DFT results

AlW2MoO8 (P2/c); r2SCAN+U; m*_DOS (electrons) 4.1 mₑ; NC (300 K) 2.1e+20 cm^-3; separation between the lowest conduction band and the next one of the same spin 0.00 eV; hole effective mass 11 mₑ; valence band DOS mass 11 mₑ; NV (300 K) 9.2e+20 cm^-3
C14H12BrNO4 (C2); r2SCAN+rVV10; m*_DOS (electrons) 8.0 mₑ; NC (300 K) 5.7e+20 cm^-3; spacing of the two lowest CBs 0.01 eV; hole effective mass 31 mₑ; valence band DOS mass 15 mₑ; NV (300 K) 1.5e+21 cm^-3
Ca4Te2SeS (P2/m); r2SCAN+rVV10; m*_DOS (electrons) 0.81 mₑ; NC (300 K) 1.8e+19 cm^-3; spacing of the two lowest CBs 0.02 eV; hole effective mass 0.63 mₑ; valence band DOS mass 0.87 mₑ; NV (300 K) 2e+19 cm^-3
Cs4CaNp3O12 (Im-3m); r²SCAN; m*_DOS (electrons) 6.4 mₑ; NC (300 K) 4e+20 cm^-3; separation between the lowest conduction band and the next one of the same spin 0.00 eV; valence band DOS mass 44 mₑ; NV (300 K) 7.3e+21 cm^-3; energy separation to the next valence band of the same spin 0.00 eV
LaScO3 (I4/mcm); r²SCAN; m*_DOS (electrons) 0.86 mₑ; NC (300 K) 2e+19 cm^-3; spacing of the two lowest CBs 0.76 eV; hole effective mass 1.1 mₑ; valence band DOS mass 1.4 mₑ; NV (300 K) 4.3e+19 cm^-3
C12H9Cl4NO (P-1); r2SCAN+rVV10; m*_DOS (electrons) 12 mₑ; NC (300 K) 1.1e+21 cm^-3; spacing of the two lowest CBs 0.19 eV; hole effective mass 37 mₑ; valence band DOS mass 13 mₑ; NV (300 K) 1.2e+21 cm^-3
LaPmO2Cl2 (P4mm); r²SCAN; m*_DOS (electrons) 0.82 mₑ; NC (300 K) 1.9e+19 cm^-3; spacing of the two lowest CBs 0.82 eV; hole effective mass 2.2 mₑ; valence band DOS mass 9.1 mₑ; NV (300 K) 6.9e+20 cm^-3
BaSb2S4 (Cmcm); r2SCAN+rVV10; m*_DOS (electrons) 0.43 mₑ; NC (300 K) 7.1e+18 cm^-3; spacing of the two lowest CBs 0.07 eV; hole effective mass 0.58 mₑ; valence band DOS mass 0.94 mₑ; NV (300 K) 2.3e+19 cm^-3
C14H16O5 (P-1); r2SCAN+rVV10; m*_DOS (electrons) 15 mₑ; NC (300 K) 1.5e+21 cm^-3; spacing of the two lowest CBs 0.00 eV; hole effective mass 26 mₑ; valence band DOS mass 11 mₑ; NV (300 K) 9.3e+20 cm^-3
Ca3DySb3 (Cc); r2SCAN+rVV10; m*_DOS (electrons) 3.4 mₑ; NC (300 K) 1.5e+20 cm^-3; spacing of the two lowest CBs 0.00 eV; hole effective mass 0.29 mₑ; valence band DOS mass 0.36 mₑ; NV (300 K) 5.4e+18 cm^-3
Sr3Fe2O5 (Immm); r2SCAN+U; m*_DOS (electrons) 1.4 mₑ; NC (300 K) 4.1e+19 cm^-3; separation between the lowest conduction band and the next one of the same spin 0.96 eV; hole effective mass 1.9 mₑ; valence band DOS mass 8.7 mₑ; NV (300 K) 6.5e+20 cm^-3
NaScVF6 (P4_2nm); r2SCAN+U; m*_DOS (electrons) 4.0 mₑ; NC (300 K) 2e+20 cm^-3; separation between the lowest conduction band and the next one of the same spin 0.00 eV; opposite-spin CB edge relative to the overall CB minimum 0.09 eV; valence band DOS mass 28 mₑ; NV (300 K) 3.8e+21 cm^-3